First-principles data

At the r²SCAN level, a Ca–Ga defect pair (Ca_Ga–Ga_i) in β-gallium oxide shows a binding energy Eb (Ca_Ga^- + Ga_i^3+ -> (Ca_Ga-Ga_i)^2+, energy cost of separating the pair) of 1.66 eV and a binding energy Eb (Ca_Ga^- + Ga_i^+ -> (Ca_Ga-Ga_i)^0, energy cost of separating the pair) of 0.75 eV.

At the r²SCAN level, As on Si's site next to Zr on Si's site in α-quartz SiO2 (space group P3221) shows a binding energy Eb (As_Si^+ + Zr_Si^0 -> (As_Si-Zr_Si)^+, energy cost of separating the pair) of 0.25 eV.

At the r²SCAN level, Cd on Ga's site next to a vacancy of Ga in wurtzite GaN (space group P63mc) (remark: Cd_Ga–v_Ga(+2) can rearrange into a lower defect; the host may rearrange around Cd_Ga–v_Ga(+2); Cd_Ga–v_Ga can rearrange into a lower defect) shows a binding energy Eb (Cd_Ga^+ + V_Ga^+ -> (Cd_Ga-V_Ga)^2+, energy cost of separating the pair) of 1.12 eV.

At the HSE level, a S–Sn defect pair (S_Si–Sn_Si) in diamond cubic silicon (space group Fd-3m) shows a binding energy Eb (Fermi energy at the valence band edge, energy cost of separating the pair) of 0.45 eV, a binding energy Eb (Fermi energy at mid-gap, energy cost of separating the pair) of 0.41 eV, a binding energy Eb (Fermi energy at the conduction band edge, energy cost of separating the pair) of 0.32 eV and a binding energy Eb (neutral pair from neutral constituents, energy cost of separating the pair) of 0.32 eV.

According to HSE, a vacancy of Si next to interstitial H in ZrSiO4 (space group I41/amd) (remark: v_Si can rearrange into a lower defect) has a binding energy Eb (Fermi energy at mid-gap, energy cost of separating the pair) of 3.61 eV and a binding energy Eb (Fermi level at the host's own trapped electron's level, energy cost of separating the pair) of 0.32 eV.

According to HSE, a Ca–Cl defect pair (Ca_Al–Cl_O) in corundum (alumina) has a binding energy Eb (Ca_Al^+ + Cl_O^+ -> (Ca_Al-Cl_O)^2+, energy cost of separating the pair) of 0.54 eV, a binding energy Eb (Ca_Al^0 + Cl_O^+ -> (Ca_Al-Cl_O)^+, energy cost of separating the pair) of 0.87 eV and a binding energy Eb (Ca_Al^- + Cl_O^+ -> (Ca_Al-Cl_O)^0, energy cost of separating the pair) of 1.02 eV.

At the r²SCAN level, an In–H defect pair (In_Zn–H_i) in zincite (zinc oxide) shows a binding energy Eb (In_Zn^+ + H_i^+ -> (In_Zn-H_i)^2+, energy cost of separating the pair) of -0.52 eV.

According to HSE, a La–La defect pair (La_Hf–La_Hf) in HZO (HfZrO4) (space group Pc) (compositionally ordered alloy) (remark: the host may rearrange around La_Hf–La_Hf(+2); La_Hf–La_Hf can rearrange into a lower defect; the host may rearrange around La_Hf(+1)) has a binding energy Eb (La_Hf^+ + La_Hf^+ -> (La_Hf-La_Hf)^2+, energy cost of separating the pair) of 0.41 eV.

At the HSE level, Zn on In's site next to interstitial F in bixbyite In2O3 (space group Ia-3) (remark: Zn_In–F_i can rearrange into a lower defect; F_i can rearrange into a lower defect) shows a binding energy Eb (Fermi energy at mid-gap, energy cost of separating the pair) of 0.10 eV and a binding energy Eb (Fermi energy at the conduction band edge, energy cost of separating the pair) of -0.29 eV.

According to HSE, a Te–Zn defect pair (Te_P–Zn_Ga) in 3C-gallium phosphide has a binding energy Eb (Fermi energy at the valence band edge, energy cost of separating the pair) of 0.55 eV, a binding energy Eb (Fermi energy at mid-gap, energy cost of separating the pair) of 0.55 eV, a binding energy Eb (Fermi energy at the conduction band edge, energy cost of separating the pair) of 0.55 eV and a binding energy Eb (neutral pair from neutral constituents, energy cost of separating the pair) of 2.79 eV.

At the PBE0 level, a Zr–vacancy defect pair (Zr_Hf–V_Hf) in baddeleyite-type hafnium oxide (remark: the host may rearrange around Zr_Hf–v_Hf(0); the host may rearrange around v_Hf(0)) shows a binding energy Eb (Zr_Hf^0 + V_Hf^0 -> (Zr_Hf-V_Hf)^0, energy cost of separating the pair) of 0.04 eV.

According to HSE, a Si–Ti defect pair (Si_Hf–Ti_Hf) in hafnon (hafnium silicate) (remark: Si_Hf–Ti_Hf(-4) may not be converged) has a binding energy Eb (Fermi energy at the conduction band edge, energy cost of separating the pair) of -0.54 eV.

According to HSE, a Zn–H defect pair (Zn_Cu–H_i) in cuprite (cuprous oxide) has a binding energy Eb (Zn_Cu^+ + H_i^+ -> (Zn_Cu-H_i)^2+, energy cost of separating the pair) of -0.33 eV, a binding energy Eb (Zn_Cu^+ + H_i^0 -> (Zn_Cu-H_i)^+, energy cost of separating the pair) of 0.24 eV and a binding energy Eb (Zn_Cu^0 + H_i^0 -> (Zn_Cu-H_i)^0, energy cost of separating the pair) of 1.06 eV.

At the HSE level, Cl on Te's site next to P on Te's site in ZnTe (space group F-43m) (remark: the host may rearrange around Cl_Te–P_Te(-2); the host may rearrange around Cl_Te(-1)) shows a binding energy Eb (Fermi energy at the conduction band edge, energy cost of separating the pair) of -0.12 eV.

At the HSE level, F on O's site next to a vacancy of Sn in rutile SnO2 (space group P42/mnm) (remark: the host may rearrange around F_O–v_Sn(0); F_O–v_Sn can rearrange into a lower defect; the host may rearrange around v_Sn(-1); v_Sn can rearrange into a lower defect) shows a binding energy Eb (F_O^+ + V_Sn^- -> (F_O-V_Sn)^0, energy cost of separating the pair) of 1.86 eV.

According to HSE, a N–O defect pair (N_As–O_As) in ZB gallium arsenide (remark: the host may rearrange around N_As–O_As(-1); the host may rearrange around O_As(-1)) has a binding energy Eb (N_As^0 + O_As^- -> (N_As-O_As)^-, energy cost of separating the pair) of 0.40 eV.

At the r²SCAN level, a Ca–H defect pair (Ca_Al–H_i) in wurtzite aluminum nitride (space group P6_3mc) shows a binding energy Eb (Ca_Al^0 + H_i^+ -> (Ca_Al-H_i)^+, energy cost of separating the pair) of 1.08 eV, a binding energy Eb (Ca_Al^- + H_i^+ -> (Ca_Al-H_i)^0, energy cost of separating the pair) of 1.63 eV and a binding energy Eb (Ca_Al^- + H_i^- -> (Ca_Al-H_i)^2-, energy cost of separating the pair) of -0.25 eV.

According to HSE, a vacancy–H defect pair (V_Si–H_i) in sinoite (disilicon dinitride oxide) (remark: v_Si(-3) may not be converged; v_Si can rearrange into a lower defect) has a binding energy Eb (V_Si^3- + H_i^+ -> (V_Si-H_i)^2-, energy cost of separating the pair) of 4.24 eV.

At the r²SCAN level, a vacancy of Y next to interstitial H in cubic Y2O3 (space group Ia-3) (remark: the host may rearrange around v_Y–H_i(+2); the host may rearrange around v_Y(+1)) shows a binding energy Eb (V_Y^+ + H_i^+ -> (V_Y-H_i)^2+, energy cost of separating the pair) of 0.89 eV.

According to r²SCAN, Ga on Si's site next to P on Ge's site in zinc-blende SiGe (space group F-43m) (an ordered alloy) has a binding energy Eb (Ga_Si^- + P_Ge^+ -> (Ga_Si-P_Ge)^0, energy cost of separating the pair) of 0.66 eV.

According to HSE, a C–vacancy defect pair (C_As–V_Al) in zinc-blende aluminum arsenide (space group F-43m) (remark: C_As–v_Al(0) can rearrange into a lower defect; C_As–v_Al can rearrange into a lower defect; v_Al can rearrange into a lower defect) has a binding energy Eb (neutral pair from neutral constituents, energy cost of separating the pair) of 0.10 eV.

According to HSE, Sc on Zr's site next to Si on Zr's site in monoclinic ZrO2 (space group P21/c) has a binding energy Eb (Sc_Zr^- + Si_Zr^+ -> (Sc_Zr-Si_Zr)^0, energy cost of separating the pair) of 0.38 eV and a binding energy Eb (Sc_Zr^- + Si_Zr^0 -> (Sc_Zr-Si_Zr)^-, energy cost of separating the pair) of 0.26 eV.

At the r²SCAN level, a vacancy of Ge next to interstitial H in rutile GeO2 (space group P42/mnm) (remark: the host may rearrange around v_Ge–H_i(+1); v_Ge–H_i can rearrange into a lower defect; v_Ge(0) can rearrange into a lower defect; the host may rearrange around v_Ge(0); v_Ge can rearrange into a lower defect) shows a binding energy Eb (V_Ge^0 + H_i^+ -> (V_Ge-H_i)^+, energy cost of separating the pair) of 1.68 eV.

According to r²SCAN, a Li–vacancy defect pair (Li_Zn–V_Se) in cubic zinc selenide has a binding energy Eb (Li_Zn^- + V_Se^2+ -> (Li_Zn-V_Se)^+, energy cost of separating the pair) of 0.97 eV and a binding energy Eb (Li_Zn^- + V_Se^0 -> (Li_Zn-V_Se)^-, energy cost of separating the pair) of 0.46 eV.

According to HSE, Si on Ga's site next to a vacancy of Zn in InGaZnO4 (space group P2/m) (an ordered alloy) (remark: the host may rearrange around Si_Ga–v_Zn(+2); a lower state of Si_Ga–v_Zn(+2) may be missing; the host may rearrange around v_Zn(+1); a lower state of v_Zn(+1) may be missing) has a binding energy Eb (Fermi energy at the valence band edge, energy cost of separating the pair) of 0.14 eV.

At the HSE level, Ga on Ge's site next to Sb on Ge's site in diamond-cubic Ge (space group Fd-3m) shows a binding energy Eb (Ga_Ge^- + Sb_Ge^+ -> (Ga_Ge-Sb_Ge)^0, energy cost of separating the pair) of 0.43 eV.

According to r²SCAN, a P–vacancy defect pair (P_Si–V_Si) in beta-silicon nitride (remark: P_Si–v_Si(-5) may not be converged; P_Si–v_Si can rearrange into a lower defect; v_Si(-4) may not be converged; v_Si can rearrange into a lower defect) has a binding energy Eb (P_Si^- + V_Si^4- -> (P_Si-V_Si)^5-, energy cost of separating the pair) of -0.57 eV.

According to HSE, interstitial H next to interstitial H in zinc-blende ZnS (space group F-43m) has a binding energy Eb (Fermi energy at the valence band edge, energy cost of separating the pair) of -0.41 eV, a binding energy Eb (Fermi energy at mid-gap, energy cost of separating the pair) of 1.60 eV, a binding energy Eb (Fermi energy at the conduction band edge, energy cost of separating the pair) of 0.29 eV and a binding energy Eb (neutral pair from neutral constituents, energy cost of separating the pair) of 3.67 eV.

At the HSE level, interstitial H next to interstitial H in CaF2 (space group Fm-3m) shows a binding energy Eb (Fermi level at the host's own trapped hole's level, energy cost of separating the pair) of -0.45 eV, a binding energy Eb (Fermi energy at mid-gap, energy cost of separating the pair) of 1.11 eV, a binding energy Eb (Fermi energy at the conduction band edge, energy cost of separating the pair) of -0.15 eV and a binding energy Eb (neutral pair from neutral constituents, energy cost of separating the pair) of 4.44 eV.

At the HSE level, interstitial H next to interstitial H in alpha-SnO (space group P4/nmm) shows a binding energy Eb (H_i^+ + H_i^+ -> (H_i-H_i)^2+, energy cost of separating the pair) of 0.21 eV and a binding energy Eb (H_i^+ + H_i^+ + 2 e⁻ -> (H_i-H_i)^0, energy cost of separating the pair) of 1.28 eV.

At the r²SCAN level, an Al–vacancy defect pair (Al_Sc–V_O) in cubic scandium oxide (space group Ia-3) shows a binding energy Eb (Al_Sc^0 + V_O^2+ -> (Al_Sc-V_O)^2+, energy cost of separating the pair) of 0.60 eV, a binding energy Eb (Al_Sc^0 + V_O^+ -> (Al_Sc-V_O)^+, energy cost of separating the pair) of 0.24 eV, a binding energy Eb (Al_Sc^0 + V_O^0 -> (Al_Sc-V_O)^0, energy cost of separating the pair) of 0.07 eV and a binding energy Eb (Al_Sc^0 + V_O^- -> (Al_Sc-V_O)^-, energy cost of separating the pair) of 0.04 eV.

According to HSE, a Be–Mg defect pair (Be_B–Mg_B) in cubic boron nitride has a binding energy Eb (Be_B^- + Mg_B^+ -> (Be_B-Mg_B)^0, energy cost of separating the pair) of 0.94 eV, a binding energy Eb (Be_B^- + Mg_B^0 -> (Be_B-Mg_B)^-, energy cost of separating the pair) of 0.46 eV and a binding energy Eb (Be_B^- + Mg_B^- -> (Be_B-Mg_B)^2-, energy cost of separating the pair) of -0.76 eV.